{"compound": "rhombohedral LaOPZn", "space_group": "R-3m, no. 166", "method": "GGA-PBE", "formation energy [eV per atom]": -1.89}
{"compound": "tetragonal ordered Sc₀.₆In₀.₄N", "space_group": "I4/mmm, no. 139", "method": "r²SCAN", "hole mass (harmonic mean over directions) [m_e]": 0.544}
{"compound": "hexagonal CRuTiW", "space_group": "P-6m2, no. 187", "system": "on the lattice of TiWAlC", "method": "WC", "density of states within about 0.2 eV of the Fermi level [states/eV per atom]": 0.577}
{"compound": "Al3AsSb2", "space_group": "P3m1", "system": "-1.5% uniaxial strain along [0001]", "method": "GGA-PBEsol", "electron effective mass [electron masses]": 0.10}